We ran r2SCAN meta-GGA on CsNa3TiO4 (P-1) and found that its elastic constant (C11) is 73.1 GPa, its elastic constant (C12) is 33.3 GPa, its elastic constant (C13) is 34.0 GPa, its elastic constant (C22) is 78.2 GPa, its elastic constant (C23) is 34.9 GPa and its elastic constant (C33) is 85.5 GPa.

We ran r2SCAN meta-GGA on SrAg5Al2 (Immm) and found that its electrons per atom (filled shells, Ag 4d) is 9.8, its band centre from the Fermi level (filled shells, Ag 4d) is -5.10 eV, its electrons per atom (filled shells, Al 3p) is 2.7 and its band centre from the Fermi level (filled shells, Al 3p) is -2.55 eV.

When HfRu2Ir2Ga3 (R3m) is calculated with r²SCAN+rVV10, with independent particles, the film's extinction coefficient k at 193 nm is 2.27, the film's refractive index n at 193 nm is 2.28 and the thickness for an optical density of 3 at 193 nm is 46 nm.

We ran rVV10 on WTe3Se8 (R-3m) (under an applied pressure of 4 GPa) and found that its density of states within about 0.4 eV of the Fermi level is 0.420 states/eV per atom.

We ran r²SCAN+rVV10 on CdTl2Br2F2 (I4/mmm) and found that its energy above hull is 22 meV/atom, its cohesive energy is 3.15 eV/atom, its density is 7.17 g/cm³ and its formation energy with spin-orbit coupling is -1.554 eV/atom.

When Al2PdRh (P4/mmm) is calculated with r2SCAN meta-GGA, the interband ε2 (0.5 eV) is 47, the interband ε2 (0.75 eV) is 27, the interband ε2 (1 eV) is 12, the interband ε2 (1.25 eV) is 5.3, the interband ε2 (1.5 eV) is 4.1 and the interband ε2 (2 eV) is 6.5.

We ran r²SCAN+U on VCuAgO4 (Pnma) (temperature: 300) and found that its share of the heat-carrying phonons' scattering that is by four-phonon collisions at 300 K by the Boltzmann equation in r2SCAN+U is 24.1 % and its free path beyond which half of the heat is carried at 300 K by the Boltzmann equation in r2SCAN+U is 5.2 nm.

When Ta2Sr2O7 (Fd-3m) is calculated with r²SCAN+rVV10, the formation energy is -3.33 eV/atom.

When V6NiPt3 (Amm2) is calculated with DFT (PBEsol), the density of states within about 0.4 eV of the Fermi level is 0.910 states/eV per atom.

We ran r²SCAN+rVV10 on Ni5GeTe2 (I4/mmm) and found that its states at the Fermi level is 0.49 per eV per atom.

When Au3CuCa2 (Fmmm) is calculated with r2SCAN meta-GGA, the unscreened plasma energy of free electrons is 4.87 eV, the least unscreened plasma energy over polarisations is 4.38 eV, the lowest plasmon is 8.33 eV, the plasmonic quality −ε1/ε2 at 633 nm is 0.76 and the sunlight absorbed by an opaque piece is 38 %.

When TaYSi (P4/nmm) is calculated with r2SCAN meta-GGA, the bulk modulus is 112 GPa.

We ran HSE12 on K2Li2HfSe4 (C2/m) and found that its volume is 24.3 Å³/atom.

When Ni4FeMn (C2/m) is calculated with r2SCAN meta-GGA, the magnetic moment is 1.51 μB/atom.

We ran r2SCAN meta-GGA on CuPd3Sc2 (P-3m1) and found that its mean Bader basin volume (Sc) is 10.2 Å³, its mean Bader basin volume (Pd) is 20.9 Å³ and its mean Bader basin volume (Cu) is 13.7 Å³.

We ran r2SCAN meta-GGA on Au2Ca3As (P-3m1) and found that its bulk modulus is 51 GPa.